| Compound | Space group | Theory | Result |
|---|---|---|---|
| ScRh4Sn3 | I4/mmm | r²SCAN | number of 5p electrons per tin atom in filled states 2.6; occupied Sn 5p band center relative to the Fermi level -4.56 eV |
| NiPt6Zn | P4/mmm | r²SCAN | number of 3d electrons per nickel atom in filled states 8.7; occupied Ni 3d band center relative to the Fermi level -2.03 eV; number of 5d electrons per platinum atom in filled states 9.0; occupied Pt 5d band center relative to the Fermi level -3.52 eV; number of 3d electrons per zinc atom in filled states 10; occupied Zn 3d band center relative to the Fermi level -7.29 eV |
| YRh2B2C | I4/mmm | r²SCAN | number of 2p electrons per carbon atom in filled states 3.4; occupied C 2p band center relative to the Fermi level -4.30 eV |
| A-site-ordered perovskite CaCu3Mn4O12 | - | r²SCAN+U | number of 3d electrons per copper atom in filled states 9.2; occupied Cu 3d band center relative to the valence band maximum -2.31 eV; number of 3d electrons per manganese atom in filled states 4.8; occupied Mn 3d band center relative to the valence band maximum -4.86 eV; number of 2p electrons per oxygen atom in filled states 5.0; occupied O 2p band center relative to the valence band maximum -3.91 eV |
| Ni2(SeO3)F2 | Pnma | r²SCAN+U | number of 2p electrons per fluorine atom in filled states 5.7; occupied F 2p band center relative to the valence band maximum -3.91 eV |
| C8H2O4Br4 | C2/m | r²SCAN+rVV10 | number of 2p electrons per carbon atom in filled states 2.3; occupied C 2p band center relative to the valence band maximum -5.39 eV; number of 1s electrons per hydrogen atom in filled states 0.4; occupied H 1s band center relative to the valence band maximum -8.74 eV; number of 2p electrons per oxygen atom in filled states 4.6; occupied O 2p band center relative to the valence band maximum -4.56 eV |
| LiAg2Cl4 | Imma | r²SCAN | number of 4d electrons per silver atom in filled states 9.7; occupied Ag 4d band center relative to the valence band maximum -2.53 eV; number of 3p electrons per chlorine atom in filled states 5.6; occupied Cl 3p band center relative to the valence band maximum -2.63 eV |
| Tl3AsO4 | P6_3 | r²SCAN | number of 4p electrons per arsenic atom in filled states 1.2; occupied As 4p band center relative to the valence band maximum -4.89 eV; number of 2p electrons per oxygen atom in filled states 4.9; occupied O 2p band center relative to the valence band maximum -2.73 eV |